First-principles data

[r²SCAN shifted to the HSE06 gap] tetragonal Cs4CuK2O8Si2 (space group #136): refractive index at 589 nm (E ⊥ c) = 1.68, index of refraction along c at a wavelength of 589 nm = 1.66
[r²SCAN+rVV10 shifted to the HSE06 gap] monoclinic C14H4Cl2N2O6 (space group #14): RI at 589 nm (vibration direction 47° from a) = 1.72, refractive index along the b axis at 589 nm = 2.16, n(589 nm) at 41° from c = 2.18
[r²SCAN shifted to the HSE06 gap] monoclinic Ba2Na3NpO6 (space group #12): 589 nm index of refraction with vibration direction nearly normal to (001) = 1.80, RI at 589 nm (vibration direction 8° from a) = 1.86, refractive index along the b axis at 589 nm = 1.89
[r²SCAN+rVV10 shifted to the HSE06 gap] monoclinic AsSSe (space group #4): refractive index along the b axis at 589 nm = 2.88, n(589 nm) at 42° from c = 3.08, RI at 589 nm (vibration direction 29° from a) = 3.26
[r²SCAN+U shifted to the HSE06 gap] rhombohedral C2CoNaO6 (space group #148): refractive index at 589 nm (E ⊥ c) = 2.09, index of refraction along c at a wavelength of 589 nm = 1.70
[r²SCAN+rVV10 shifted to the HSE06 gap] monoclinic CrCsP2Se7 (space group #5): index of refraction at 589 nm for light polarized perpendicular to the ab-plane = 2.52, refractive index along the b axis at 589 nm = 2.84, n_a(589 nm) = 2.94
[r²SCAN+rVV10 shifted to the HSE06 gap] C12H12O2 (space group P21/c): refractive index along the b axis at 589 nm = 1.78, n(589 nm) at 36° from c = 1.95, RI at 589 nm (vibration direction 40° from a) = 2.06
[r²SCAN+rVV10 shifted to the HSE06 gap] C16H13BrOS (space group Cc): refractive index along the b axis at 589 nm = 1.64, n(589 nm) at 14° from c = 1.96, RI at 589 nm (vibration direction 14° from a) = 2.77
[r²SCAN+rVV10 shifted to the HSE06 gap] C28H30N4NiO8 (space group P-1): n(589 nm) at 30° from c = 1.66, refractive index at 589 nm in a direction 35° from the b axis = 1.69, RI at 589 nm (vibration direction 26° from a) = 1.88
[r²SCAN shifted to the HSE06 gap + SOC] TlPbGaF6 (space group P312): refractive index at 589 nm (E ⊥ c) = 1.68, index of refraction along c at a wavelength of 589 nm = 1.64
[r²SCAN+rVV10 shifted to the HSE06 gap] BaP2 (space group P21/c): refractive index (589 nm, nearly ⊥ bc plane) = 3.35, refractive index along the b axis at 589 nm = 3.77, n(589 nm) at 5° from c = 3.82
[r²SCAN+rVV10 shifted to the HSE06 gap] monoclinic Br6K3Sb (space group #14): RI at 589 nm (vibration direction 7° from a) = 2.02, 589 nm index of refraction with vibration direction nearly normal to (001) = 2.02, refractive index along the b axis at 589 nm = 2.03
[r²SCAN shifted to the HSE06 gap] rhombohedral B2CaO6Sr2 (space group #166): refractive index at 589 nm (E ⊥ c) = 1.75, index of refraction along c at a wavelength of 589 nm = 1.69
[r²SCAN+rVV10 shifted to the HSE06 gap] Sr2CaAsN (space group P4/mmm): refractive index at 589 nm (E ⊥ c) = 3.25, index of refraction along c at a wavelength of 589 nm = 3.15
[r²SCAN shifted to the HSE06 gap] AgVS2 (space group C2/m): refractive index along the b axis at 589 nm = 3.48, n_a(589 nm) = 3.64, index of refraction at 589 nm for light polarized perpendicular to the ab-plane = 4.56
[r²SCAN shifted to the HSE06 gap] RbLiFeSe2 (space group I-4m2): refractive index at 589 nm (E ⊥ c) = 2.21, index of refraction along c at a wavelength of 589 nm = 2.09
[r²SCAN shifted to the HSE06 gap] monoclinic CaNaO3Tl (space group #11): n(589 nm) at 17° from c = 2.13, refractive index along the b axis at 589 nm = 2.19, RI at 589 nm (vibration direction 17° from a) = 2.23
[r²SCAN+rVV10 shifted to the HSE06 gap] C24H34O14 (space group P-1): RI at 589 nm (vibration direction 18° from a) = 1.53, n(589 nm) at 43° from c = 1.70, refractive index at 589 nm in a direction 42° from the b axis = 1.72
[r²SCAN+rVV10 shifted to the HSE06 gap] RbVH2Cl8 (space group P-1): index of refraction at 589 nm for light polarized perpendicular to the ab-plane = 2.67, refractive index at 589 nm in a direction 16° from the b axis = 3.28, RI at 589 nm (vibration direction 8° from a) = 3.47
[r²SCAN+rVV10 shifted to the HSE06 gap] C5HF4N (space group Pnma): n_a(589 nm) = 1.54, refractive index along the b axis at 589 nm = 1.89, index of refraction along c at a wavelength of 589 nm = 1.66
[r²SCAN+U shifted to the HSE06 gap] rhombohedral KO12P3U2 (space group #167): refractive index at 589 nm (E ⊥ c) = 1.64, index of refraction along c at a wavelength of 589 nm = 1.66
[r²SCAN shifted to the HSE06 gap] tetragonal Ba2CaF2O2 (space group #139): refractive index at 589 nm (E ⊥ c) = 1.76, index of refraction along c at a wavelength of 589 nm = 1.77
[r²SCAN shifted to the HSE06 gap] monoclinic F7ReTl2 (space group #15): RI at 589 nm (vibration direction 13° from a) = 1.76, refractive index along the b axis at 589 nm = 1.80, n(589 nm) at 32° from c = 1.82
[r²SCAN+U shifted to the HSE06 gap] triclinic MnMoO3(SeO3)·H2O (space group #2): RI at 589 nm (vibration direction 51° from a) = 1.97, RI at 589 nm (vibration direction 42° from a) = 2.13, refractive index at 589 nm in a direction 41° from the b axis = 2.21
[r²SCAN shifted to the HSE06 gap] marcasite-type RuTe2 (space group Pnnm): n_a(589 nm) = 5.14, refractive index along the b axis at 589 nm = 4.72, index of refraction along c at a wavelength of 589 nm = 4.47
[r²SCAN shifted to the HSE06 gap] rhombohedral In3Na3O8Tc (space group #166): refractive index at 589 nm (E ⊥ c) = 2.04, index of refraction along c at a wavelength of 589 nm = 1.85
[r²SCAN+rVV10 shifted to the HSE06 gap] monoclinic C4H14Cl2N2Pd (space group #14): refractive index along the b axis at 589 nm = 1.68, n(589 nm) at 47° from c = 1.71, RI at 589 nm (vibration direction 37° from a) = 1.78
[r²SCAN+U shifted to the HSE06 gap] NiPdAlF6 (space group C2/c): n(589 nm) at 28° from c = 1.50, refractive index along the b axis at 589 nm = 1.51, RI at 589 nm (vibration direction 23° from a) = 1.52
[r²SCAN shifted to the HSE06 gap] KPt2S3 (space group R-3m): refractive index at 589 nm (E ⊥ c) = 3.46, index of refraction along c at a wavelength of 589 nm = 2.65
[r²SCAN shifted to the HSE06 gap] tetragonal Se4TeZn5 (space group #119): refractive index at 589 nm (E ⊥ c) = 2.80, index of refraction along c at a wavelength of 589 nm = 2.76
[r²SCAN shifted to the HSE06 gap] tetragonal O2PtRb2 (space group #139): refractive index at 589 nm (E ⊥ c) = 1.79, index of refraction along c at a wavelength of 589 nm = 2.26
[r²SCAN+rVV10 shifted to the HSE06 gap] orthorhombic Br3La3N2 (space group #63): n_a(589 nm) = 2.37, refractive index along the b axis at 589 nm = 2.33, index of refraction along c at a wavelength of 589 nm = 2.49